1. HfZr3Mo2Si4 (Cm): DFT (r2SCAN) formation energy -0.8 eV/atom
2. CuNiAlF6 (P-31c): r²SCAN+U formation energy -2.7 eV/atom
3. MgZr2Au3 (P4/mmm): DFT (LDA) (remark: doubtful: it includes the strain energy of another functional's geometry) formation energy -0.6 eV/atom
4. BaSrSn2Te4 (P2/m): PET-OMAD-S (machine-learned potential) formation energy -1.0 eV/atom